Simulation summary

| compound | symmetry | theory | result |
|---|---|---|---|
| YAl | Pm-3m | DFT-PBEsol | Poisson's ratio from the Hill-averaged bulk and shear moduli 0.259 |
| Ti₂C | Fd3̄m, #227 | DFT-PBEsol | Poisson's ratio from the Hill-averaged bulk and shear moduli 0.261; polycrystalline P-wave velocity 7.567 km/s; transverse elastic wave velocity in the polycrystal 4.306 km/s; Debye temperature (elastic) 605.7 K |
| La6Al2O | Fm-3m | DFT-r2SCAN | Poisson's ratio from the Hill-averaged bulk and shear moduli 0.230; polycrystalline P-wave velocity 3.652 km/s; transverse elastic wave velocity in the polycrystal 2.162 km/s; Debye temperature (elastic) 232.8 K |